Formula; Space group; System; Theory; Remark; Result
Ca6Mg7; R-3m; -; DFT-r2SCAN; -; resistivity times mean free path along worst axis 15.4 ×10⁻¹⁶ Ω m²
triclinic Zr4Mo7O28(SO4); P1; -; r2SCANh; -; volume 13.0 Å³ per atom
NH6AsO4; I-42d; -; SCAN; -; theoretical band gap 4.96 eV
orthorhombic PbHfO3 (lead hafnate); Amm2; -; DFT (LDA); doubtful: it includes the strain energy of another functional's geometry; formation energy -2.88 eV per atom
Ce2Zn17; R-3m; -; DFT-r2SCAN; -; net magnetic moment 0.00 μB per atom
triclinic CdAl2Te3Se; P1; -; r2SCAN+rVV10; -; distance to the next valence band 0.01 eV
tetragonal Ba2AgOsO6; I4/m; -; r2SCAN shifted to the HSE06 gap; -; "refractive index at 589 nm (across c) 3.44; refractive index at 589 nm (along c) 2.54"
tetragonal ordered ZnSe0.5S0.5; P-4m2; -; DFT-r2SCAN; -; "mean Bader basin volume (Zn) 13.9 Å³; mean Bader basin volume (Se) 29.9 Å³; mean Bader basin volume (S) 26.8 Å³"
orthorhombic Sr2Ca5Al2; Cmce; -; DFT-r2SCAN; -; "cohesive energy 2.43 eV/atom; density 1.96 g/cm³"
Y2Ni2GaAl; Pm; -; DFT-r2SCAN; -; "electrons per atom (filled shells, Ga 4p) 2.4; band centre from the Fermi level (filled shells, Ga 4p) -2.58 eV; electrons per atom (filled shells, Al 3p) 2.3; band centre from the Fermi level (filled shells, Al 3p) -2.65 eV"
Zn2GaO2N; Cmc21; (190) surface; DFT-r2SCAN; -; surface energy 1.42 J/m²
tetragonal AgNi2VS4; P-42m; -; DFT-r2SCAN; without LO-TO splitting; highest zone-center phonon frequency 442 cm⁻¹
cubic PrCr2Al20; Fd-3m; -; DFT-r2SCAN; 4f moments left out; "log moment slope with log volume 3.01; hydrostatic bulk modulus 91.4 GPa"
tetragonal MgTiTa; P4/nmm; -; DFT-HSE06; -; bulk modulus 84 GPa
monoclinic La6Ge2PTe3; C2/m; -; r2SCAN+rVV10; -; "mean Bader charge (La) 1.59 e; mean Bader charge (Ge) -1.88 e; mean Bader charge (P) -1.82 e; mean Bader charge (Te) -1.32 e"
tetragonal WFe5Al2; I4/mmm; -; DFT-r2SCAN; -; "log moment slope with log volume 1.74; hydrostatic bulk modulus 129 GPa"
rhombohedral MgTcF6; R-3; at 10 GPa; DFT-r2SCAN; -; volume 10.5 Å³ per atom
HfPd2Au; P4/mmm; -; DFT-r2SCAN; -; "unscreened plasma energy of free electrons 4.87 eV; least unscreened plasma energy over polarisations 4.22 eV; lowest plasmon 9.92 eV; sunlight absorbed by an opaque piece 50 %; daylight through a 10 nm film 26 %; width of hyperbolic range 0.00 eV"
rhombohedral Pt2Co4Pd; R3m; -; EAM (force field); -; volume 12.9 Å³ per atom
(130)-oriented orthorhombic CsDyZnSe3 surface; Cmcm; Zn-terminated, with Cs beneath; r2SCAN+rVV10; -; surface energy 0.44 J/m²
monoclinic BaZr2F10; C2/c; electrons as charge carriers; HSE06 + SOC; -; "highest power factor over relaxation time (300 K) 7.4 ×10¹⁰ W/(m K² s); highest power factor over relaxation time (600 K) 12 ×10¹⁰ W/(m K² s); highest power factor over relaxation time (900 K) 13 ×10¹⁰ W/(m K² s)"
orthorhombic MgCd2Se2S; Cmc21; neutral magnesium vacancy defect (Vac(Mg)), Mg-rich; r2SCAN+rVV10; -; change of net moment 0.0 μB
C4H9NSe3; P212121; -; r2SCAN+D4; -; theoretical smallest direct gap 1.261 eV
CoHf2O5; P21/m; -; r2SCAN+U; -; formation energy -3.21 eV per atom